compound  symmetry  system  method  bulk modulus B_0 [GPa]
SrIn  R3̄m  R3̄m symmetry prior to optimization  PET-OMAD-S (machine-learned potential)  27